DFT results

With HSE06+D3, we obtain for BrHILa in R3m a lowest optical phonon frequency at Γ (imaginary shown as negative) of 81.02 cm-1.
Calculations on SeSi2TeTi2 in P4mm with r²SCAN (remark: doubtful: it relaxed to a cell whose proportions differ from the given one's by over 8%) yield a lowest optical phonon frequency at Γ (imaginary shown as negative) of 84.83 cm-1.
With SevenNet-0 (machine-learned potential), we obtain for yttrium ruthenium nickel germanide (Y2RuNiGe4) in Amm2 a lowest optical phonon frequency at Γ (imaginary shown as negative) of -38.94 cm-1.
Calculations on TaNbW6 intermetallic in Cmmm with PET-OMat-S (machine-learned potential) yield a lowest optical phonon frequency at Γ (imaginary shown as negative) of 138.5 cm-1.
Calculations on MgAg2Zn3 intermetallic in P6/mmm with PBEsol yield a lowest optical phonon frequency at Γ (imaginary shown as negative) of -26.04 cm-1.
With HSE06, we obtain for barium calcium arsenide (BaCaAs2) in P-6m2 (-1% strain applied along the [1-100] axis) a lowest optical phonon frequency at Γ (imaginary shown as negative) of 100.4 cm-1.
With SevenNet-l3i5 (machine-learned potential), we obtain for O2Sc2Se in P-3m1 a lowest optical phonon frequency at Γ (imaginary shown as negative) of 114.0 cm-1.
Calculations on Zr2MoRh intermetallic in Fm-3m with PBEsol yield a lowest optical phonon frequency at Γ (imaginary shown as negative) of 174.6 cm-1, a λe-ph of 0.566 and an electronic MFP λe (T = 300 K) of 8.540 nm.
With rVV10, we obtain for oxygen (O) in Cmcm (pressurized to 6 GPa) a lowest optical phonon frequency at Γ (imaginary shown as negative) of 169.6 cm-1.
With HSE06, we obtain for TiZn2Sn intermetallic in P4/mmm a lowest optical phonon frequency at Γ (imaginary shown as negative) of 110.8 cm-1.
With PBEsol, we obtain for Mn3Ir in Pm-3n (remark: not the ground state) a lowest optical phonon frequency at Γ (imaginary shown as negative) of 103.1 cm-1.
Calculations on In3Ga intermetallic in Pm-3m with PET-OMat-S (machine-learned potential) yield a lowest optical phonon frequency at Γ (imaginary shown as negative) of 44.22 cm-1.
Calculations on TaTiWMo intermetallic in F-43m with PET-OMat-S (machine-learned potential) yield a lowest optical phonon frequency at Γ (imaginary shown as negative) of 136.9 cm-1.
With r2SCAN+D4, we obtain for strontium cadmium oxide (SrCd2O3) in Immm (lattice fixed to that of SrZn2O3) a lowest optical phonon frequency at Γ (imaginary shown as negative) of -212.2 cm-1, a mean electronic dielectric constant ε∞ of 4.621 and a n∞ (orientational average) of 2.150.
With PET-OMat-S (machine-learned potential), we obtain for Re4S4SeTe3 in R3m a lowest optical phonon frequency at Γ (imaginary shown as negative) of 94.57 cm-1.
With GFN1-xTB (tight binding), we obtain for Cu2CaCl4 in P-42m a lowest optical phonon frequency at Γ (imaginary shown as negative) of 45.12 cm-1.
With r²SCAN, we obtain for gold aluminum sulfide (AuAlS2) in P2/c (+2.25% strain applied along the [001] axis) a lowest optical phonon frequency at Γ (imaginary shown as negative) of 47.49 cm-1.
With PBEsol, we obtain for CMo2N3Ta2 in Pm a lowest optical phonon frequency at Γ (imaginary shown as negative) of 169.2 cm-1, a λe-ph of 0.271 and an electronic MFP λe (T = 300 K) of 9.279 nm.
Calculations on silver lead iridium hydride (AgPbIrH6) in P3m1 with PET-OMat-S (machine-learned potential) yield a lowest optical phonon frequency at Γ (imaginary shown as negative) of -253.9 cm-1.
With PBEsol, we obtain for Mg3ZrIr4 intermetallic in Im-3m a lowest optical phonon frequency at Γ (imaginary shown as negative) of 69.66 cm-1, a λe-ph of 0.120 and an electronic MFP λe (T = 300 K) of 31.74 nm.
Calculations on cesium potassium copper arsenide (CsK2Cu3As2) in R-3m (pressurized to 2 GPa) with PBEsol yield a lowest optical phonon frequency at Γ (imaginary shown as negative) of 64.22 cm-1.
Calculations on potassium lutetium iron oxide (KLu2FeO6) in R-3 with r²SCAN yield a lowest optical phonon frequency at Γ (imaginary shown as negative) of 74.65 cm-1.
With SevenNet-0 (machine-learned potential), we obtain for rubidium zinc oxide (Rb2ZnO2) in I4/mmm a lowest optical phonon frequency at Γ (imaginary shown as negative) of 65.59 cm-1.
Calculations on magnesium zinc telluride (Mg2Zn3Te5) in I-4m2 with MACE-MPA-0 (machine-learned potential) yield a lowest optical phonon frequency at Γ (imaginary shown as negative) of 33.73 cm-1.